Computed values

r2SCAN meta-GGA run on LiMgPO4 (Pnma) finished: B/G = 1.48, longitudinal elastic wave velocity (vl) = 7.85 km s⁻¹, transverse speed of sound = 4.68 km s⁻¹, vm = 5.18 km s⁻¹, Debye temperature TD = 717 K, κph,min = 2.1 W/(m K)